{"formula": "MnCrF4 (manganese chromium fluoride)", "sg": "P2_1/c, no. 14", "case": "(010) facet, terminated by F over F and MnCr, from the bulk band edges", "xc": "HSE", "surface ionization energy [eV]": 5.97}